HfSnO₄ in C2/c; r2SCAN meta-GGA; cell volume V (24 atoms) 271.9 Å³
CaAuAl₄Ge₂ in R-3m; r2SCAN meta-GGA; conventional cell volume (hexagonal axes, 24 atoms) 486.6 Å³
C₁₄H₁₀F₆N₂ in P-1; r2SCAN+rVV10; cell volume (Z = 2) 649.0 Å³
Zr₆FeAg₂ in P-62m; r2SCAN meta-GGA; volume of the conventional unit cell 183.6 Å³; number of formula units Z 1
In₃BN₄ in P-43m; SOGGA; unit cell volume 98.55 Å³; number of atoms in the cell 8
WP₂ in Cmc2₁; MACE-MPA-0 (machine-learned potential); cell volume 175.2 Å³; number of formula units Z 4
cubic BaBiO3 in Fm-3m; DFT (PBEsol); cell volume V (Z = 8) 665.4 Å³; volume per atom 16.63 Å³
NiZn₂ in Pnma; r2SCAN meta-GGA; unit-cell volume (12 atoms) 147.1 Å³; volume per atom 12.26 Å³
AlInP₂ in P-4m2; DFT (PBEsol); cell volume V 91.01 Å³; number of formula units Z 1; volume per atom 22.75 Å³
Hf₃O in P-31c; DFT (PBEsol); unit cell volume (16 atoms) 266.3 Å³
AgCu3Al2 in Cmmm; DFT (PBEsol); cell volume (12 atoms) 159.3 Å³
CuSnSbTe in R3m; PET-MAD-S 1.6 (machine-learned potential); cell volume (hexagonal axes) 362.1 Å³; number of atoms in the cell 12; volume per atom 30.18 Å³
RbRh₂Sb₂ in I4/mmm; r2SCAN meta-GGA; unit cell volume 265.3 Å³; number of formula units Z 2
IrRh₂Sn in I4/mmm; r2SCAN meta-GGA; volume of the unit cell 122.3 Å³; number of atoms in the cell 8; volume per atom 15.29 Å³
HfTiP in P4/nmm; r2SCAN meta-GGA; cell volume 95.86 Å³; number of atoms in the cell 6
NdRh₂Si₂ in I4/mmm; r2SCAN meta-GGA; volume of the conventional unit cell 169.6 Å³; number of atoms in the cell 10; volume per atom 16.96 Å³